Computed values

Si2O3Cl2 (space group R-3, no. 148); r2SCAN+rVV10; unit cell volume (hexagonal axes): 1617 Å³; number of atoms in the cell: 84
Hf2BN (space group P21/m); PET-OMat-S (machine-learned potential); unit cell volume: 98.78 Å³; number of formula units Z: 2
Pt2Pd2Cd (space group Immm, no. 71); r2SCAN; unit cell volume: 157.9 Å³; number of atoms in the cell: 10
VIr (space group Cmcm, no. 63); vdW-DF-C09; unit cell volume (Z = 8): 216.8 Å³; volume per atom: 13.55 Å³
W3V (space group P4/mmm, no. 123); vdW-DF; unit cell volume: 63.66 Å³; number of formula units Z: 1
Sc4AuIn3 (space group P4/mmm, no. 123); r2SCAN; unit cell volume: 171.5 Å³; number of formula units Z: 1
TiNi2Si2 (space group I4/mmm, no. 139); HSE06; unit cell volume (Z = 2): 126.4 Å³
Co8As (space group I4/mmm, no. 139); r2SCAN; unit cell volume: 199.8 Å³; number of atoms in the cell: 18
In3GaPSb3 (space group Pmm2, no. 25); PBEsol+D3; unit cell volume: 244.8 Å³; number of formula units Z: 1; volume per atom: 30.60 Å³
CsRbLi3I5 (space group Cm, no. 8); r2SCAN; unit cell volume: 763.4 Å³; number of formula units Z: 2
Rh3Te2 (space group R32); SCAN; unit cell volume (hexagonal axes, 15 atoms): 294.2 Å³
Ca2CdZnTe2Se2 (space group Pmm2, no. 25); PBEsol; unit cell volume (8 atoms): 262.4 Å³
hcp Ru (space group P63/mmc); MACE-MPA-0 (machine-learned potential); unit cell volume (2 atoms): 27.73 Å³; volume per atom: 13.86 Å³
Rb2PtC6N6 (space group P-31m, no. 162); SevenNet-l3i5+D3(BJ) (machine-learned potential); unit cell volume (Z = 1): 349.1 Å³
HfGa5 (space group Cmmm, no. 65); HSE06; unit cell volume (12 atoms): 209.0 Å³; volume per atom: 17.41 Å³
Pt3Ni3As2 (space group P-4m2, no. 115); vdW-DF-C09; unit cell volume: 109.1 Å³; number of formula units Z: 1
Mn2Co (space group C2/m, no. 12); r2SCAN; unit cell volume: 150.6 Å³; number of formula units Z: 4
Ta (space group Im-3m, no. 229); PW91; unit cell volume (2 atoms): 36.45 Å³
KHBr2 (space group R-3m, no. 166); r2SCAN; unit cell volume (hexagonal axes, Z = 3): 437.1 Å³
MgBe2Al2N4 (space group P-3m1, no. 164); HSE06; unit cell volume (9 atoms): 79.11 Å³
Pt15AlSi24 (space group P3m1); r2SCAN; unit cell volume: 640.0 Å³; number of atoms in the cell: 40; volume per atom: 16.00 Å³
TiAu3 (space group P4/mmm, no. 123); vdW-DF3-opt2; unit cell volume: 68.22 Å³; number of formula units Z: 1
Cr3Co3Ir2 (space group P-6m2, no. 187); r2SCAN+rVV10; unit cell volume: 91.59 Å³; number of formula units Z: 1
K2IrCl2Br4 (space group I4/mmm, no. 139); r2SCAN; unit cell volume: 520.5 Å³; number of atoms in the cell: 18
Ga5P3As2 (space group I-4m2, no. 119); LAK; unit cell volume (20 atoms): 442.3 Å³
NaMnFeF7 (space group Imma, no. 74); r2SCAN+U; unit cell volume (Z = 4): 576.8 Å³
Cs2SeCl2Br4 (space group I4/mmm, no. 139); r2SCAN; unit cell volume (Z = 2): 616.8 Å³
Hg4ZnS2Se3 (space group Imm2, no. 44); PET-OMat-S+D3(BJ) (machine-learned potential); unit cell volume: 529.9 Å³; number of formula units Z: 2; volume per atom: 26.50 Å³
NiAl (space group R-3m, no. 166); MACE-MPA-0 (machine-learned potential); unit cell volume (hexagonal axes): 74.73 Å³; number of formula units Z: 3; volume per atom: 12.46 Å³
Ca2GaSnN (space group P21/m, no. 11); HSE06; unit cell volume: 225.4 Å³; number of formula units Z: 2; volume per atom: 22.54 Å³
NaSi3As3 (space group P63/m, no. 176); r2SCAN+rVV10; unit cell volume (42 atoms): 1144 Å³
K2AgGaH6 (space group Fm-3m, no. 225); r2SCAN+rVV10; unit cell volume: 471.2 Å³; number of formula units Z: 4